DFT results

Yb₃P₆O₆N₈ [P-3] (at 600 K) was studied in r2SCAN, where its lattice thermal conductivity (kL) equals 1.2 W/(m·K), its lattice thermal conductivity κ_pure of isotopically pure material equals 1.3 W/(m·K), its lattice thermal conductivity κL for 100 nm grains equals 1.2 W/(m·K), its thermal diffusivity due to phonons equals 0.41 mm²/s, its CV equals 3.05 MJ/(m³ K) and its anharmonic linewidth/frequency (heat-capacity-weighted, %) equals 7.9. BaHgGe2O6 [P-1] was studied in r2SCAN, where its formation energy per atom equals -1.86 eV atom⁻¹. Within r2SCAN with HSE06 band edges, a Mn-for-Li substitution in lithiowodginite (Ta₃LiO₈) (remark: further charges may be stable) is found to have a number of unpaired electrons (q = +5) of 1, a number of unpaired electrons (q = +3) of 3, a number of unpaired electrons (q = +2) of 4 and a number of unpaired electrons (q = +1) of 5. Within MACE-MPA-0 (machine-learned potential), In₂CaBa₂Sb₄ [C2/m] is found to have a bulk modulus B of 28 GPa.